{"formula": "Pt2SeO", "sg": "P4/mmm, no. 123", "xc": "AM05", "conventional cell volume [Å³]": 61.20, "number of formula units Z": 1}
{"formula": "Rh2Ta", "sg": "Cmcm, no. 63", "xc": "r²SCAN", "unit cell volume [Å³]": 180.6, "number of atoms in the cell": 12}
{"formula": "Sr2CaMgCl8", "sg": "Pmmm", "xc": "r²SCAN", "volume of the conventional unit cell [Å³]": 350.6, "number of formula units Z": 1}
{"formula": "hafnium germanate", "sg": "Cmmm, no. 65", "xc": "PET-OMat-S (machine-learned potential)", "conventional cell volume [Å³]": 135.1, "number of formula units Z": 2}